First-principles data

compound; space group; theory; remark; magnetic moment [μ_B/atom]
Cs₂HgCdCl₆; Fm-3m, No. 225; r2SCAN+rVV10; -; 0.0
Cs₂AgIrCl₆; Fm-3m, No. 225; PBE; -; 0.0
KSi₂O₄Cl; C2/m, No. 12; r2SCAN+rVV10; -; 0.0
CsAu₄Sn₂; Cmme, No. 67; r2SCAN; -; 0.0
Chevrel-phase YMo₆S₈; -; r2SCAN; -; 0.0
MgCoRh₂; Fm-3m, No. 225; r2SCAN; -; 0.9
CsNiPb₄; I4/mcm, No. 140; r2SCAN; -; 0.0
NiIn2S4; Imma; PBE; -; 0.0
Hf₄NiCu; I422, No. 97; r2SCAN; -; 0.0
KAuSe; Cmcm, No. 63; PBE; -; 0.0
BaBe2Si2O7; Pmn21; r2SCAN; -; 0.0
LiNiO₂; I4₁/a, No. 88; r2SCAN+U; the magnetic order is undecided; 0.1